formula & symmetry & theory & remark & electron drift velocity at 100 kV/cm [10⁷ cm/s] \\
\hline
tetragonal TiCu4S4 & I-42m & ensemble Monte Carlo (on r2SCAN's valleys corrected by HSE06) & with imaginary phonons left out & 0.46 \\